Simulation summary

## Al2Se3 (aluminum selenide) (No. 9), selenium vacancy, 4a (0.36, 0.41, 0.12), allowed μi giving the lowest defect ΔHf
r2SCAN with HSE06 band edges results
remark: further charges may be stable
midgap formation energy: 1.47 eV

## intermetallic Ir2Pt (No. 71)
PBEsol results
softest optical mode frequency at q = 0 (negative if unstable): 111.6 cm^-1
λep: 0.445
electron mean free path (EMFP) at 300 K: 6.085 nm

## Nb2Rb3AsSe11 (No. 9)
HSE06 results
lattice constant a: 15.278 Å
b-axis length: 13.765 Å
c lattice constant: 10.104 Å
lattice angle β: 98.60 deg

## Ba3W2O9 (R-3c), As substituting for W, 1 in 4
PBEsol results
total magnetization of the cell: 1 Bohr magnetons
largest atomic spin magnetic moment: 0.134 Bohr magnetons

## BaPt(CN)4·4H2O (No. 15)
r2SCAN+rVV10 results
shear modulus: 10.2 GPa
Young's modulus of elasticity: 27.5 GPa
transverse contraction ratio: 0.35
density ρ: 3.34 g/cm³
bulk modulus of elasticity: 28.8 GPa
AU: 0.91
measured: density = 3.05 g/cm³

## KSrBr3 (potassium strontium bromide) (No. 148)
r2SCAN+rVV10 results
electron effective mass mn* (density of states): 0.39 m_0
conduction-band effective DOS at 300 K: 6.1e+18 cm^-3
CB1–CB2 separation: 1.30 eV
effective mass of holes: 6.2 m_0
valence-band density-of-states effective mass: 4.7 m_0
Nv at 300 K: 2.6e+20 cm^-3

## SrCa3Te4 (strontium calcium telluride) (No. 65), tellurium self-interstitial
r2SCAN+rVV10 with HSE06 band edges results
(1+/0) donor level above the valence band: 0.23 eV
(1+/0) donor level below the conduction band: 2.08 eV

## Mg3Nb2O8 (magnesium niobium oxide) (No. 166), lattice fixed to that of Mg3V2O8
PBEsol results
static dielectric constant κ: 9

## TaNb2Sn (P4/nmm), no spin
r²SCAN results
density ρ: 10.56 g/cm³
E_coh: 6.02 eV per atom
electronic DOS g(EF): 0.928 per eV per atom

## VOF (No. 10)
r2SCAN+U results
bulk modulus: 176 GPa

## YbOBr (No. 129), sheet, layer count 2
r2SCAN+D4 results
energy of cleavage: 0.2 J m-2

## Hf4C2BiTe (P-6m2)
r²SCAN results
cell volume per atom: 18 Å^3/atom

## CuMnAs (copper manganese arsenide) (No. 129), -3% biaxial strain in (001), no Poisson relaxation
MS-B86bl results
remark: not the ground state
net magnetization: 1.0 μ_B/atom

## intermetallic Y4RuIr3 (No. 139)
r²SCAN results
intraband plasma frequency: 4.86 eV
RMS Fermi velocity: 7.34 ×10⁵ m/s
resistivity–mean free path product (ρλ): 16.4 ×10⁻¹⁶ Ω m²
minimum unscreened plasma frequency: 4.82 eV
maximum plasma energy ħω_p: 4.93 eV
ρ0λ along the best axis: 15.9 ×10⁻¹⁶ Ω m²

## Mg4TaNbN6 (Cm), at 10 GPa
HSE06 results
calculated VBM–CBM gap: 2.7 eV

## Mg3ZnTe4 (P-43m), neutral Mg vacancy, Mg-rich
r2SCAN+rVV10 results
ΔM_tot: 0.0 Bohr magnetons

## CsZn4BiAs2 (P4/mmm)
PBEsol results
remark: without LO-TO splitting
top zone-centre optical mode: 208 cm^-1

## Bi2InNbO7 (bismuth indium niobium oxide) (No. 74)
r²SCAN results
Bader volume averaged over Bi sites: 17.5 Å3
Bader volume averaged over In sites: 12.0 Å3
Bader volume averaged over Nb sites: 8.9 Å3
Bader volume averaged over O sites: 13.6 Å3

## TlCuCoCl5 (P1)
r2SCAN+U+rVV10 results
centre of gravity of the occupied Co 3d states with respect to the top of the valence band: -3.17 eV
Cl 3p orbital occupancy per atom: 5.5
centre of gravity of the occupied Cl 3p states with respect to the top of the valence band: -2.34 eV

## a-ZnO-SnO2 (molar ratio 73:27)
r2SCAN with HSE06's shift results
remark: a learned potential made the glass
optical constant n at 633 nm: 2.088

## Ce2S2Te (P-3m1), on the lattice of Lu2S2Te
r2SCANh results
net magnetization: 0.4 μ_B/atom

## V4W5Mo2 (C2/m)
r²SCAN results
interband part of Im ε(ω) at a photon energy of 0.5 eV: 80
interband part of Im ε(ω) at a photon energy of 0.75 eV: 46
interband part of Im ε(ω) at a photon energy of 1 eV: 38
interband part of Im ε(ω) at a photon energy of 1.25 eV: 36
interband part of Im ε(ω) at a photon energy of 1.5 eV: 31
interband part of Im ε(ω) at a photon energy of 2 eV: 24

## SrIn2N2 (strontium indium nitride) (No. 194), neutral indium vacancy, periodic cell with 40 atoms
r²SCAN results
average displacement of first-nearest-neighbor atoms away from the defect site: 0.148 Å
maximum atomic displacement in the host lattice: 0.231 Å

## NiGdBC (No. 129)
r²SCAN results
dNN(B–C): 1.49 Å
dNN(Ni–B): 2.10 Å
dNN(Gd–C): 2.47 Å